Computed values

At the r²SCAN level, Ga3Ba2Si (Fmmm) shows an electron occupation of the 5p subshell per barium atom of 6.0, a Ba 5p-band center vs. EF (occupied states) of -13.70 eV, an electron occupation of the 4s subshell per gallium atom of 1.1, a Ga 4s-band center vs. EF (occupied states) of -6.56 eV, an electron occupation of the 4p subshell per gallium atom of 2.6 and a Ga 4p-band center vs. EF (occupied states) of -2.37 eV.